Computed values

r²SCAN gives monoclinic VInO₄ [C2/m, monoclinic] an E_form of -2.3 eV/atom.